Simulation summary

Task: estimate the r²SCAN with spin–orbit coupling result for valence-band holes in Ba<sub>3</sub>SnO in Imma (remark: The undoped crystal's own electrons and holes change the coefficient by 10 μV/K or more up to 10¹⁹ per cm³ at 300 K, up to 10²⁰ at 600 K and up to 10²⁰ at 900 K, and the second set's often at heavier doping and lower temperature too. Those values hang on the gap, and on giving electrons and holes the same relaxation time. r2SCAN can close a real gap).
Answer: thermopower at 900 K for a doping level of 1e+18 cm⁻³ 27 uV/K, thermopower at 900 K for a doping level of 1e+19 cm⁻³ 37 uV/K, thermopower at 900 K for a doping level of 1e+20 cm⁻³ 102 uV/K and thermopower at 900 K for a doping level of 1e+21 cm⁻³ 100 uV/K